{"compound": "Cu1 Ge1 La3 Se7", "space_group": "P63, No. 173", "system": "(10-12) face", "method": "DFT-r2SCAN", "remark": "may be polar", "surface energy γ [J/m2]": 0.60}
{"compound": "Ag11Sb", "space_group": "Cmcm", "system": "(100) surface", "method": "DFT-r2SCAN", "surface energy γ [J/m2]": 0.72}
{"compound": "Al1 In1 N1 Sb1", "space_group": "P3m1, No. 156", "system": "(11-20) face, 7.8 Å thick layer", "method": "WC", "surface energy γ [J/m2]": 0.28}
{"compound": "magnesium zinc oxide Mg2ZnO3", "space_group": "Immm, No. 71", "system": "(001) face, 9.1 Å thick layer", "method": "DFT-PBE", "surface energy γ [J/m2]": 1.97}
{"compound": "Co1 H2 O4 Rh1", "space_group": "C2/m, No. 12", "system": "(100) face, spin polarization neglected", "method": "r²SCAN+rVV10", "surface energy γ [J/m2]": 0.75}
{"compound": "rock-salt PbPo", "system": "(111) face", "method": "r²SCAN+rVV10", "surface energy γ [J/m2]": 0.44}
{"compound": "lithium palladium hydride Li4Pd3H3", "space_group": "P4/mmm, No. 123", "system": "(001) face", "method": "DFT-r2SCAN", "surface energy γ [J/m2]": 0.33}
{"compound": "cotunnite (PbCl2)", "space_group": "Pnma, No. 62", "system": "(010) face, 6.7 Å thick layer", "method": "DFT-PBEsol", "surface energy γ [J/m2]": 0.18}